First-principles data

r²SCAN+rVV10 run on Mn2TaTe6 in C2/m finished: log moment slope with log volume = 0.43, hydrostatic bulk modulus = 30.6 GPa
HSE06 + SOC run on double perovskite NaBa2IO6, p-type carriers finished: Seebeck coefficient at 900 K (doping 1e+18 per cm³) = 862 μV/K, Seebeck coefficient at 900 K (doping 1e+19 per cm³) = 663 μV/K, Seebeck coefficient at 900 K (doping 1e+20 per cm³) = 465 μV/K, Seebeck coefficient at 900 K (doping 1e+21 per cm³) = 266 μV/K